{"compound": "AgBaHoSe3", "space_group": "Cmcm", "system": "temperature: 300, carriers: holes, doping: 19", "method": "strained cells' stresses (r2SCAN+rVV10)", "longitudinal elastic modulus (AMSET input) [GPa]": 89}
{"compound": "Mg2N3P", "space_group": "Cmc21", "method": "strained cells' stresses (r2SCAN+rVV10)", "longitudinal elastic modulus (AMSET input) [GPa]": 289}
{"compound": "Hg2CdZnTe4", "space_group": "I-42m", "system": "temperature: 600, bands: hse06, carriers: holes, doping: 19", "method": "strained cells' stresses (r2SCAN+rVV10)", "longitudinal elastic modulus (AMSET input) [GPa]": 66}
{"compound": "Bi3S6Y", "space_group": "P21/m", "method": "strained cells' stresses (r2SCAN+rVV10)", "longitudinal elastic modulus (AMSET input) [GPa]": 73}
{"compound": "As3Ge2Mg2P", "space_group": "C2", "system": "temperature: 600, bands: hse06, carriers: holes, doping: 19", "method": "strained cells' stresses (r2SCAN)", "longitudinal elastic modulus (AMSET input) [GPa]": 104}
{"compound": "Ag2GaInSe2Te2", "space_group": "C2", "system": "temperature: 900, bands: hse06, carriers: holes, doping: 19", "method": "strained cells' stresses (r2SCAN)", "longitudinal elastic modulus (AMSET input) [GPa]": 67}
{"compound": "BeSnP2", "space_group": "I-42d", "method": "strained cells' stresses (r2SCAN+rVV10)", "longitudinal elastic modulus (AMSET input) [GPa]": 154}
{"compound": "indium monosulfide", "space_group": "Pnnm", "system": "temperature: 600, bands: hse06, carriers: electrons, doping: 19", "method": "strained cells' stresses (r2SCAN)", "longitudinal elastic modulus (AMSET input) [GPa]": 53}